Compound & Space group & Case & Method & Remark & Result \\
\hline
MnPd3Pt3 & R-3 & - & r²SCAN & - & magnitude of the Pd quadrupole coupling constant 22.8 MHz; max. NQR freq. (Pd) 6.58 MHz \\
tetragonal CaZrV$_2$O$_8$ & No. 119 & - & r2SCAN+rVV10 & - & theoretical density 4.01 g/cm³; formation energy ΔE$_{cp}$ relative to the most competing phases -17 meV atom⁻¹; cohesive energy 6.51 eV atom⁻¹ \\
monoclinic ScZr$_2$Mn$_9$ & No. 5 & - & r²SCAN & - & average atomic basin volume of scandium from Bader analysis 12.4 Å3; average atomic basin volume of zirconium from Bader analysis 16.3 Å3; average atomic basin volume of manganese from Bader analysis 17.0 Å3 \\
tetragonal Ba$_2$Mg$_4$InSi$_3$ & No. 115 & - & r²SCAN & - & Ba 5d contribution to N(E$_F$) in states per eV per Ba atom 0.29; In 5s contribution to N(E$_F$) in states per eV per In atom 0.10; In 5p contribution to N(E$_F$) in states per eV per In atom 0.49; Si 3p contribution to N(E$_F$) in states per eV per Si atom 0.44 \\
monoclinic Ca$_2$Mn$_2$O$_5$ & No. 8 & - & r2SCAN+U & - & DOS(E$_F$) 0.066 per eV per atom \\
tetragonal Dy$_2$Fe$_3$Si$_5$ & No. 128 & - & r²SCAN & - & net magnetisation without the 4f contribution 0.00 μB per formula unit \\
cubic ThFe$_4$P$_{12}$ & No. 204 & at 600 K & r²SCAN & - & frequency below which phonons contribute 50% of κ$_L$ 173 cm^-1; frequency below which phonons contribute 90% of κ$_L$ 266 cm^-1 \\
KCu4AsS4 & P21 & interstitial S & HSE & - & (+/0) defect level above the top of the valence band 0.15 eV; (+/0) defect level below the bottom of the conduction band 2.10 eV; (0/2-) defect level above the top of the valence band 1.54 eV; (0/2-) defect level below the bottom of the conduction band 0.71 eV \\
orthorhombic Sr$_2$UO$_4$ & No. 55 & - & r2SCAN+U & - & number of 6d electrons per uranium atom in filled states 1.5; VBM-referenced center of mass of the occupied U 6d partial DOS -4.93 eV; number of 5f electrons per uranium atom in filled states 2.8; VBM-referenced center of mass of the occupied U 5f partial DOS -1.32 eV; number of 2p electrons per oxygen atom in filled states 5.0; VBM-referenced center of mass of the occupied O 2p partial DOS -4.19 eV \\
monoclinic MnNbVSe$_4$ & No. 8 & - & r²SCAN & has imaginary modes & phonon ω$_{min}$ (imaginary modes negative) -88 cm^-1 \\
Cu2Br3Cl & C2/m & - & HSE & - & max. abs. magnetic moment per Cu atom (within atomic spheres) 0.61 μB; max. abs. magnetic moment per Br atom (within atomic spheres) 0.17 μB; max. abs. magnetic moment per Cl atom (within atomic spheres) 0.13 μB \\
tetragonal CrCoNi$_2$ & No. 119 & - & r²SCAN & - & Cr 3d contribution to N(E$_F$) in states per eV per Cr atom 0.83; Co 3d contribution to N(E$_F$) in states per eV per Co atom 1.13; Ni 3d contribution to N(E$_F$) in states per eV per Ni atom 0.81 \\
ZrWV2C4 & C2/m & - & HSE03 & - & V/N 10.1 Å³/atom \\
tetragonal Nb$_2$MnB$_2$ & No. 127 & - & r²SCAN & - & d ln μ/d ln V of the magnetic moment μ 5.95; bulk modulus (K) 179 GPa \\
orthorhombic Y$_4$Au$_3$Zn & No. 25 & - & r²SCAN & - & imaginary part of the dielectric constant due to interband transitions at 0.5 eV 80; imaginary part of the dielectric constant due to interband transitions at 0.75 eV 46; imaginary part of the dielectric constant due to interband transitions at 1 eV 41; imaginary part of the dielectric constant due to interband transitions at 1.25 eV 33; imaginary part of the dielectric constant due to interband transitions at 1.5 eV 22; imaginary part of the dielectric constant due to interband transitions at 2 eV 13 \\
Mg3Ga3Sn & P63/m & - & r²SCAN & - & electronic density of states N(E$_F$) with SO coupling 0.39 per eV per atom \\
tetragonal Fe$_3$PdPt$_{12}$ & No. 123 & - & r²SCAN & - & average atomic basin volume of iron from Bader analysis 9.5 Å3; average atomic basin volume of palladium from Bader analysis 13.7 Å3; average atomic basin volume of platinum from Bader analysis 16.2 Å3 \\
rhombohedral CoPt$_2$Sn$_4$ & No. 166 & - & r²SCAN & - & intraband plasma frequency 3.82 eV; rms Fermi velocity ⟨v_F²⟩^(1/2) 5.98 ×10⁵ m/s; interconnect figure of merit ρλ 21.8 ×10⁻¹⁶ Ω m²; lowest Drude plasma frequency 2.24 eV; Drude plasma energy (maximum over directions) 4.40 eV; product of resistivity and electron mean free path along the most favourable axis 16.8 ×10⁻¹⁶ Ω m² \\
tetragonal Ca$_2$MgPd$_3$Al$_4$ & No. 115 & - & r²SCAN & - & E$_f$ -0.62 eV atom⁻¹ \\
orthorhombic NiCoF$_4$ & No. 65 & - & r2SCAN+U & - & Ni RMS displacement per axis at 298 K 0.077 Å; Co RMS displacement per axis at 298 K 0.079 Å; F RMS displacement per axis at 298 K 0.104 Å \\
orthorhombic PrCoGa & No. 62 & - & r²SCAN & - & elastic constant C$_{11}$ 134 GPa; elastic constant C$_{12}$ 31.4 GPa; elastic constant C$_{13}$ 47.3 GPa; elastic constant C$_{22}$ 140 GPa; elastic constant C$_{23}$ 44.9 GPa; elastic constant C$_{33}$ 105 GPa \\
tetragonal Y$_2$CoAl$_4$Ge$_2$ & No. 139 & - & r²SCAN & - & elastic constant C$_{11}$ 210 GPa; elastic constant C$_{12}$ 50.5 GPa; elastic constant C$_{13}$ 38.5 GPa; elastic constant C$_{33}$ 213 GPa; elastic constant C$_{44}$ 61.6 GPa; elastic constant C$_{66}$ 77.9 GPa \\
tetragonal Ba$_2$SeO$_5$ & No. 107 & - & r2SCAN+rVV10 & - & E$_f$ -2.13 eV atom⁻¹ \\
orthorhombic ScNi$_2$Ge & No. 63 & - & r²SCAN & - & intraband plasma frequency 3.61 eV; rms Fermi velocity ⟨v_F²⟩^(1/2) 4.01 ×10⁵ m/s; interconnect figure of merit ρλ 16.7 ×10⁻¹⁶ Ω m²; lowest Drude plasma frequency 2.40 eV; Drude plasma energy (maximum over directions) 4.99 eV; product of resistivity and electron mean free path along the most favourable axis 9.64 ×10⁻¹⁶ Ω m² \\
orthorhombic LiAgAl$_2$Sn$_2$Se$_8$ & No. 44 & +0.5% uniaxial strain along [001] & GW (G₀W₀@PBEsol) & - & theoretical minimum direct band gap 0.645 eV; median optical excitation energy 4.996 eV \\
trigonal Li$_2$Sn(BO$_3$)$_2$ & No. 147 & - & r2SCAN+rVV10 shifted to the HSE06 gap & - & direct optical absorption onset E$_{onset}$ at 1 μm⁻¹ 6.13 eV; theoretical optical absorption onset relative to E$_g$ 0.39 eV; direct optical absorption onset E$_{onset}$ at 10 μm⁻¹ 6.92 eV; absorption coefficient at 589 nm from direct transitions 0.00 per μm; ideal solar cell efficiency for a 0.5 μm thick absorber with direct absorption only 0.0 % \\
monoclinic C$_8$H$_4$Br$_6$ & No. 14 & - & r2SCAN+rVV10 & - & valence-band separation E$_{v1}$ − E$_{v2}$ 0.00 eV \\
cubic Ca$_6$HfO$_8$ & No. 225 & Hf-on-Ca antisite (HfCa), in the growth that favours it most & r2SCAN with HSE06 band edges & - & energy of formation for net charge +2 with the electron chemical potential at the VBM -7.85 eV; energy of formation for net charge +1 with the electron chemical potential at the VBM -2.83 eV; energy of formation for net charge 0 with the electron chemical potential at the VBM 2.55 eV; energy of formation for net charge -1 with the electron chemical potential at the VBM 8.20 eV; energy of formation for net charge -2 with the electron chemical potential at the VBM 14.56 eV \\
tetragonal ZnCoON & No. 129 & - & r²SCAN & - & Zn RMS displacement per axis at 0 K 0.045 Å; Co RMS displacement per axis at 0 K 0.038 Å; O RMS displacement per axis at 0 K 0.056 Å; N RMS displacement per axis at 0 K 0.055 Å \\
AgBiOTe & P4/nmm & elements: metals & HSE & - & minimum anti-site pair energy 2.14 eV \\
K2AgCr2O8·2H2O & P-1 & - & r²SCAN & - & electron m* at 23° relative to [10−1] 30 m_e \\
cubic ZrCu$_4$Ag & No. 216 & - & r²SCAN & - & DOS(E$_F$) 0.61 per eV per atom \\